DFT results

| formula | space group | method | result |
|---|---|---|---|
| Ga2AlTe3 | C2/m | SevenNet-l3i5+D3(BJ) (machine-learned potential) | conventional cell volume 713.4 Å³; number of atoms in the cell 24; volume per atom 29.73 Å³ |
| LaFeC | P4/nmm | HSEsol | cell volume V (Z = 2) 100.6 Å³; volume per atom 16.77 Å³ |
| K3Cu3SeS2 | Cmcm | r2SCAN+rVV10 | unit-cell volume (36 atoms) 788.8 Å³; volume per atom 21.91 Å³ |
| InScB2As4 | I-42m | DFT (PBEsol) | conventional cell volume 302.0 Å³; number of formula units Z 2 |
| MnFe2InC | C2/m | r2SCAN meta-GGA | cell volume 126.5 Å³; number of atoms in the cell 10 |
| KMnCl3 | P6322 | r2SCAN+U | cell volume (Z = 2) 300.5 Å³ |
| CaReSiO5 | C2/c | r2SCAN meta-GGA | unit cell volume (Z = 4) 384.0 Å³ |
| Ba4SiGe3N8 | P-4 | DFT (PBEsol) | unit cell volume 242.7 Å³; number of atoms in the cell 16 |
| Cd2ZnTe3 | Cc | r2SCAN+rVV10 | unit-cell volume (Z = 4) 775.7 Å³ |
| MnSbS2Br | C2/m | r2SCAN+rVV10 | conventional cell volume 456.4 Å³; number of atoms in the cell 20 |
| Ta3Mo5 | I4mm | PET-OMAD-S (machine-learned potential) | volume of the unit cell 257.6 Å³; number of atoms in the cell 16 |
| NiSe6Br2 | P-1 | r2SCAN+rVV10 | cell volume (Z = 1) 233.6 Å³; volume per atom 25.96 Å³ |
| cubic double perovskite Ba2YNbO6 | - | HSE06 hybrid DFT | cell volume V (40 atoms) 600.0 Å³ |
| SnHfO3 | P21/m | DFT (PBEsol) | unit cell volume (Z = 2) 142.6 Å³ |
| CaCu5-type LaNi5 | P6/mmm | PET-OMat-S (machine-learned potential) | unit cell volume (6 atoms) 85.21 Å³ |
| GaInSb2 | P3m1 | DFT (PBEsol) | unit-cell volume 253.0 Å³; number of formula units Z 2 |
| Cu2NF | P-4m2 | DFT (PBE) | volume of the unit cell (Z = 1) 48.46 Å³ |
| Li3Sr3H7I2 | P4mm | DFT (PBEsol) | unit-cell volume (15 atoms) 272.7 Å³; volume per atom 18.18 Å³ |
| RhPdNi2Ge2 | P4mm | DFT (PBEsol) | cell volume 78.31 Å³; number of formula units Z 1 |
| Mg2(BO3)(OH) | Pna21 | r2SCAN+rVV10 | unit cell volume 279.0 Å³; number of formula units Z 4 |
| PdGe | Cmcm | r2SCAN meta-GGA | cell volume 128.9 Å³; number of atoms in the cell 8; volume per atom 16.11 Å³ |
| USnO4 | I41/amd | DFT (PBEsol) | cell volume V 358.0 Å³; number of atoms in the cell 24 |
| K3Ag2AuAs2 | P21/m | DFT (PBEsol) | cell volume 428.9 Å³; number of atoms in the cell 16 |
| CuNiO2 | C2/m | r2SCAN+U | cell volume V (16 atoms) 151.4 Å³ |